Mg2Ir4In2B [I4/mmm] by r2SCAN meta-GGA => average Bader volume per Mg atom 5.1 Å3, average Bader volume per Ir atom 21.8 Å3, average Bader volume per In atom 16.0 Å3, average Bader volume per B atom 7.5 Å3
NiRh4Ga5 [P4/mmm] by r2SCAN meta-GGA => average Bader volume per Ni atom 12.1 Å3, average Bader volume per Rh atom 16.3 Å3, average Bader volume per Ga atom 11.0 Å3